Simulation summary

N12 gives Zr2IrNi3 (#166) (remark: doubtful: it includes the strain energy of another functional's geometry) an E_f of -0.6 eV per atom.